{"formula": "Ti₂VO₆(110)", "sg": "#136", "case": "terminated by 3 O over Ti₄V₂O₆, from the bulk band edges", "xc": "r2SCAN+U", "surface ionization energy [eV]": 6.60}
{"formula": "LiYAsH", "sg": "P4/nmm", "case": "(112) surface", "xc": "r2SCAN+rVV10", "surface energy [J/m²]": 1.09}
{"formula": "zinc-blende BeS", "sg": "F-43m", "case": "Cu on Be's site", "xc": "DFT-HSE06", "remark": "further charges may be stable", "transition level above valence band (0/-1) [eV]": 1.51, "transition level below conduction band (0/-1) [eV]": 2.58}
{"formula": "CaAl₂ZrO₆", "sg": "#146", "xc": "DFT-r2SCAN", "theoretical band gap [eV]": 4.91}
{"formula": "C12H15ClO3", "sg": "P-1", "xc": "r2SCAN+rVV10", "mean Bader basin volume (C) [Å³]": 9.0, "mean Bader basin volume (H) [Å³]": 5.9, "mean Bader basin volume (O) [Å³]": 15.2, "mean Bader basin volume (Cl) [Å³]": 29.5}
{"formula": "InB₃P₂Sb₂", "sg": "#5", "xc": "PBEsol+D3(BJ)", "remark": "doubtful: the gap is so narrow that the bands may be crossed or inverted", "theoretical band gap [eV]": 0.07}
{"formula": "trigonal rubidium hexafluorogermanate", "case": "at 300 K", "xc": "DFT-r2SCAN", "lattice thermal conductivity [W/(m K)]": 1.2, "isotopically pure lattice thermal conductivity [W/(m K)]": 1.2, "lattice thermal conductivity in 100 nm grains [W/(m K)]": 1.1, "lattice thermal diffusivity [mm²/s]": 0.52, "isochoric heat capacity [MJ/(m³ K)]": 2.25, "heat capacity weighted anharmonic linewidth percent of frequency": 4.4}
{"formula": "Cd₂TeSe", "sg": "#156", "xc": "HSE06 + SOC", "undoped Seebeck coefficient with scattering by density of states (600 K) [μV/K]": -663, "undoped Seebeck coefficient with scattering by density of states (900 K) [μV/K]": -453}
{"formula": "In₂Al₃GaAs₄P₂", "sg": "#8", "case": "at 1 GPa", "xc": "DFT-HSE06", "longest distance from P to its first shell of neighbours [Å]": 2.547, "change in volume [%]": -1.335}
{"formula": "BaCaFeF₇(010)", "sg": "#13", "case": "terminated by a half-occupied layer of F over 2 F, from the bulk band edges", "xc": "DFT-HSE06", "surface ionization energy [eV]": 9.65}
{"formula": "Pd4GeSi", "sg": "P4/mmm", "xc": "DFT-PBEsol", "lowest optical phonon at the zone centre (negative if imaginary) [cm⁻¹]": 102.3}
{"formula": "Na₂CaPuBr₈", "sg": "#10", "xc": "r2SCAN+U", "site moments (Pu) [μB]": 4.05}
{"formula": "barium ferrate", "sg": "#62", "xc": "DFT-HSE06", "theoretical least direct gap [eV]": 3.29}
{"formula": "RbCu₂Br₃", "sg": "#63", "case": "bromine-site sulfur (4-fold site), 1 in 12", "xc": "SOGGA", "remark": "doubtful: it includes the strain energy of another functional's geometry", "substitution energy [eV]": 0.35}
{"formula": "Hf₄TiC₅", "sg": "#87", "xc": "DFT-r2SCAN", "states at Fermi level with spin-orbit coupling [per eV per atom]": 0.13, "cohesive energy with spin-orbit coupling [eV/atom]": 7.71}
{"formula": "Ga2SeS", "sg": "P321", "xc": "optB86b-vdW", "density [g/cm³]": 4.31, "energy above competing phases [meV/atom]": 20}